Computed values

r2SCAN with HSE06 band edges predicts that a N_O center in Ba₂MgC₆O₆N₆ in #148 has a (+2/+1) defect level above the top of the valence band of 0.83 eV, a (+2/+1) defect level below the bottom of the conduction band of 4.86 eV, a (+1/0) defect level above the top of the valence band of 1.45 eV, a (+1/0) defect level below the bottom of the conduction band of 4.24 eV, a (0/-1) defect level above the top of the valence band of 2.82 eV and a (0/-1) defect level below the bottom of the conduction band of 2.88 eV.